{"formula": "Ag4NiTe4", "sg": "P-43m", "xc": "r²SCAN+rVV10", "cell volume V [Å³]": 234.2, "number of formula units Z": 1, "volume per atom [Å³]": 26.02}
{"formula": "kesterite Cu2ZnGeTe4", "xc": "SevenNet-l3i5 (machine-learned potential)", "cell volume V (16 atoms) [Å³]": 447.6, "volume per atom [Å³]": 27.98}
{"formula": "ordered GaP0.75As0.25", "sg": "Pm, no. 6", "xc": "DFT (r2SCAN)", "cell volume V [Å³]": 166.6, "number of atoms in the cell": 8}
{"formula": "MgCdS2", "sg": "P-4m2", "xc": "r²SCAN+D4", "cell volume V [Å³]": 94.89, "number of formula units Z": 1}
{"formula": "La3YIn4S12", "sg": "Pm, no. 6", "xc": "MACE-MPA-0 (machine-learned potential)", "cell volume V [Å³]": 469.0, "number of atoms in the cell": 20}
{"formula": "FeCu3Ni3", "sg": "I4mm, no. 107", "xc": "DFT (LDA)", "cell volume V [Å³]": 146.1, "number of formula units Z": 2}
{"formula": "LaAu7Al5", "sg": "Imm2, no. 44", "xc": "DFT (r2SCAN)", "cell volume V (26 atoms) [Å³]": 465.7}
{"formula": "In2Al3GaAs4Sb2", "sg": "Cm", "xc": "DFT-PBEsol", "cell volume V (Z = 2) [Å³]": 636.6}
{"formula": "CaNi3ZnAl", "sg": "P2/m, no. 10", "xc": "MACE-MPA-0 (machine-learned potential)", "cell volume V [Å³]": 90.98, "number of formula units Z": 1}
{"formula": "AlSiTe", "sg": "R-3m, no. 166", "xc": "DFT (r2SCAN)", "cell volume V (hexagonal axes) [Å³]": 504.2, "number of atoms in the cell": 18, "volume per atom [Å³]": 28.01}
{"formula": "CuBS3", "sg": "Cc, no. 9", "xc": "DFT (r2SCAN)", "cell volume V (Z = 4) [Å³]": 329.8, "volume per atom [Å³]": 16.49}
{"formula": "ZrTcSi", "sg": "P-62m", "xc": "DFT-PBEsol", "cell volume V (Z = 3) [Å³]": 141.2}
{"formula": "alpha-ZrSi", "sg": "Pnma, no. 62", "xc": "DFT-PBEsol", "cell volume V [Å³]": 138.3, "number of atoms in the cell": 8, "volume per atom [Å³]": 17.28}
{"formula": "SrTaCrB6", "sg": "Imm2, no. 44", "xc": "DFT (r2SCAN)", "cell volume V [Å³]": 190.1, "number of atoms in the cell": 18}
{"formula": "CaLa2AgAl3Ge2", "sg": "Amm2", "xc": "hybrid DFT (HSE06)", "cell volume V (Z = 2) [Å³]": 409.1, "volume per atom [Å³]": 22.73}
{"formula": "Ga3AlO6", "sg": "R-3", "xc": "MACE-MPA-0 (machine-learned potential)", "cell volume V (hexagonal axes) [Å³]": 594.9, "number of atoms in the cell": 60}
{"formula": "BiBr3", "sg": "R-3, no. 148", "xc": "DFT (LDA)", "cell volume V (hexagonal axes, 24 atoms) [Å³]": 785.4, "volume per atom [Å³]": 32.72}
{"formula": "AlOI", "sg": "Pca21, no. 29", "xc": "DFT-PBE", "cell volume V (12 atoms) [Å³]": 300.5}
{"formula": "Li2WSe4", "sg": "I-42m, no. 121", "xc": "DFT (r2SCAN)", "cell volume V [Å³]": 396.2, "number of atoms in the cell": 14}
{"formula": "CdC6", "sg": "P6/mmm", "xc": "PET-OMat-S (machine-learned potential)", "cell volume V [Å³]": 131.4, "number of atoms in the cell": 7}
{"formula": "CsZnP", "sg": "P-6m2", "xc": "DFT (LDA)", "cell volume V (3 atoms) [Å³]": 78.39}
{"formula": "MgSc2Se", "sg": "R-3m, no. 166", "xc": "hybrid DFT (HSE06)", "cell volume V (hexagonal axes, Z = 3) [Å³]": 274.8}
{"formula": "chalcopyrite AgGaSe2", "xc": "CHGNet 0.3.0 (machine-learned potential)", "cell volume V (16 atoms) [Å³]": 413.5}
{"formula": "Ga3AlP3As", "sg": "Pmm2, no. 25", "xc": "DFT (LDA)", "cell volume V [Å³]": 162.9, "number of formula units Z": 1, "volume per atom [Å³]": 20.36}
{"formula": "BaPo", "sg": "Fm-3m", "xc": "hybrid DFT (HSE06)", "cell volume V [Å³]": 370.5, "number of atoms in the cell": 8}
{"formula": "Hf8Fe4B", "sg": "Fd-3m, no. 227", "xc": "DFT (r2SCAN)", "cell volume V [Å³]": 1829, "number of formula units Z": 8}
{"formula": "Zr10CuAuSn6", "sg": "P-31m, no. 162", "xc": "PET-OMat-S (machine-learned potential)", "cell volume V (18 atoms) [Å³]": 389.6}
{"formula": "La2STeH2", "sg": "P-3m1", "xc": "hybrid DFT (HSE06)", "cell volume V [Å³]": 120.9, "number of atoms in the cell": 6}
{"formula": "HgZnF4", "sg": "P2/c, no. 13", "xc": "DFT (r2SCAN)", "cell volume V [Å³]": 157.4, "number of formula units Z": 2}
{"formula": "Cr2CoP3", "sg": "Pm, no. 6", "xc": "DFT-PBE", "cell volume V [Å³]": 288.7, "number of atoms in the cell": 24, "volume per atom [Å³]": 12.03}
{"formula": "MgAg2SiTe4", "sg": "I-4, no. 82", "xc": "WC", "cell volume V (Z = 2) [Å³]": 499.7}
{"formula": "W4Fe2Ge", "sg": "I4/mmm", "xc": "DFT (r2SCAN)", "cell volume V [Å³]": 1835, "number of formula units Z": 18}